First-principles data

Ni2Pd6Te (space group I4/mmm) (double counting: fixed, bands: pbesol, kelvin: 600) was studied in PBEsol+DMFT at 600 K with a fixed double counting, paramagnetic, where its paramagnet's gap by DMFT equals 0.0 eV, its paramagnet's largest lasting local moment along one axis by DMFT equals 0.81 μB and its largest instantaneous local moment along one axis by DMFT equals 1.07 μB.